Simulation summary

Compound  Symmetry  Method  E_hull [meV per atom]  E_coh per atom [eV per atom]  DOS at the Fermi level [per eV per atom]  Bare linear specific-heat coefficient γ_b [mJ/(mol K²)]  Mass density [g/cm^3]  Formation energy per atom including spin-orbit coupling [eV per atom]
Ba8PdAgAu2  P2/m, no. 10  r²SCAN  14  2.94  0.79  22.2  4.84  -0.427